{"compound": "double perovskite OsLa2NaO6", "method": "PBE", "magnetic moment [μB/formula unit]": 0.00}
{"compound": "InGeTe3", "space_group": "No. 162", "method": "HSE06", "magnetic moment [μB per formula unit]": 0.00}
{"compound": "Bi6Ca4O13", "space_group": "No. 38", "method": "r2SCAN", "magnetic moment [μB per formula unit]": 0.00}
{"compound": "MnCo", "space_group": "No. 221", "method": "rMS-RPBEl", "magnetic moment per formula unit [μB]": 4.07}
{"compound": "SiSe", "space_group": "No. 138", "method": "r2SCAN+rVV10", "net magnetisation per formula unit [μ_B]": 0.00}
{"compound": "TiV2MoO10", "space_group": "Pmn21", "method": "r2SCAN+U", "magnetic moment per formula unit [μB]": 0.00}
{"compound": "VPt4Cu4La16Ba7O40", "space_group": "No. 5", "method": "r2SCAN+U", "remark": "the magnetic order is undecided", "total magnetic moment [μB per formula unit]": 1.00}
{"compound": "CrSBr", "space_group": "No. 12", "method": "r2SCAN+rVV10", "remark": "another spin order may be lower", "magnetic moment per formula unit [μB]": 3.0}
{"compound": "Ga4CsAs3S2", "space_group": "No. 115", "method": "r2SCAN+rVV10", "net moment [μB/formula unit]": 0.00}
{"compound": "Sc2GdN3", "space_group": "No. 164", "method": "r2SCAN", "remark": "the magnetic order is undecided", "net magnetic moment [μB/formula unit]": 7.00}
{"compound": "BeCu2GeS4", "space_group": "No. 121", "method": "HSE06", "total magnetic moment [μB per formula unit]": 0.00}
{"compound": "melilite-type CuBa2Ge2O7", "method": "PBEsol", "remark": "other calculations of this phase find no net moment", "total magnetic moment per formula unit [μB]": 1.00}
{"compound": "In2S3", "space_group": "No. 8", "method": "r2SCAN", "magnetic moment [μB/formula unit]": 0.00}
{"compound": "LiAl(CN2)2", "space_group": "C2/c", "method": "r2SCAN", "magnetic moment per formula unit [μB]": 0.00}
{"compound": "CoTiHfSi2", "space_group": "No. 119", "method": "LDA", "remark": "another spin order may be lower", "total magnetic moment [μB per formula unit]": 0.72}
{"compound": "Ti6MoRh5", "space_group": "Cmmm", "method": "r2SCAN", "net magnetisation per formula unit [μ_B]": 0.00}